{"compound": "Hf2UCa3N6", "space_group": "C2/m", "method": "r2SCAN meta-GGA", "volume [A^3/atom]": 13.6}
{"compound": "CaScB4", "space_group": "P6/mmm", "method": "r2SCAN meta-GGA", "volume [A^3/atom]": 11.1}